DFT results

We ran SevenNet-0 (machine-learned potential) on orthorhombic ZrTiSe4 (space group Pmmn) (remark: doubtful: it relaxed to a cell whose proportions differ from the given one's by over 8%) and found that its volume of the conventional unit cell is 352.4 Å³ and its number of formula units Z is 2.
We ran PBEsol on orthorhombic Ag3PTe4 (space group Pmn21) and found that its volume of the conventional unit cell (Z = 2) is 471.6 Å³.
We ran LDA on tetragonal Ga3BN2P2 (space group P-4m2) and found that its volume of the conventional unit cell is 104.4 Å³ and its number of atoms in the cell is 8.
When orthorhombic Rb3AgO2 (space group Ibam) is calculated with r2SCAN, the volume of the conventional unit cell (24 atoms) is 573.8 Å³ and the volume per atom is 23.91 Å³.
When Sr3Ca3Pt3AgAu2 (space group C2) is calculated with PBEsol, the volume of the conventional unit cell is 605.7 Å³, the number of atoms in the cell is 24 and the volume per atom is 25.24 Å³.
When BaZn2InSn (space group I-4m2) is calculated with r2SCAN, the volume of the conventional unit cell is 252.6 Å³ and the number of formula units Z is 2.
We ran revPBE on mixed-valence perovskite CsAuBr3 and found that its volume of the conventional unit cell (20 atoms) is 860.0 Å³.
When VMnB (space group Cmcm) is calculated with PBE, the volume of the conventional unit cell (Z = 4) is 116.8 Å³.
When orthorhombic KYMnS3 (space group Cmcm) is calculated with r²SCAN+rVV10, the volume of the conventional unit cell is 588.5 Å³ and the number of atoms in the cell is 24.
We ran r2SCAN on monoclinic Na2UHfSe4 (space group P2/m) and found that its volume of the conventional unit cell (8 atoms) is 194.5 Å³.
We ran MACE-MPA-0 (machine-learned potential) on NbSe (space group Cmcm) and found that its volume of the conventional unit cell (8 atoms) is 140.5 Å³.
When tetragonal ScHfAl6 (space group P4/mmm) is calculated with r2SCAN, the volume of the conventional unit cell is 135.1 Å³ and the number of formula units Z is 1.
We ran r²SCAN+D3 on orthorhombic Ca(ClO4)2·4H2O (space group Fddd) and found that its volume of the conventional unit cell (184 atoms) is 1989 Å³ and its volume per atom is 10.81 Å³.
We ran r2SCAN on CdTlAs (space group P3m1) and found that its volume of the conventional unit cell (3 atoms) is 85.50 Å³.
When tetragonal RhNi3Al4 (space group P4/mmm) is calculated with AM05, the volume of the conventional unit cell is 97.23 Å³, the number of atoms in the cell is 8 and the volume per atom is 12.15 Å³.
When cubic SnO2 (space group Fd-3m) is calculated with LDA, the volume of the conventional unit cell (24 atoms) is 678.8 Å³.
When monoclinic Nb2Ga3Al4 (space group C2/m) is calculated with r2SCAN, the volume of the conventional unit cell (18 atoms) is 287.8 Å³.
We ran r²SCAN+rVV10 on monoclinic K2AsS3 (space group C2/m) and found that its volume of the conventional unit cell is 718.1 Å³, its number of atoms in the cell is 24 and its volume per atom is 29.92 Å³.
When HfZrO4 (space group I41/a) is calculated with PBEsol, the volume of the conventional unit cell (24 atoms) is 262.5 Å³.
When orthorhombic Ba2InGeTe5 (space group Cmc21) is calculated with r²SCAN+rVV10, the volume of the conventional unit cell is 1264 Å³, the number of atoms in the cell is 36 and the volume per atom is 35.12 Å³.
When rhombohedral Bi2O2Te (space group R3m) is calculated with rev-vdW-DF2, the volume of the conventional unit cell (hexagonal axes) is 323.3 Å³, the number of atoms in the cell is 15 and the volume per atom is 21.56 Å³.
When orthorhombic HfVP (space group Pnma) is calculated with r2SCAN, the volume of the conventional unit cell is 178.2 Å³, the number of atoms in the cell is 12 and the volume per atom is 14.85 Å³.
We ran LDA on tetragonal GaAlP2 (space group P-4m2) and found that its volume of the conventional unit cell is 80.34 Å³, its number of formula units Z is 1 and its volume per atom is 20.09 Å³.
When orthorhombic Ba2ZnSi3 (space group Fmmm) is calculated with r2SCAN, the volume of the conventional unit cell (Z = 8) is 1240 Å³.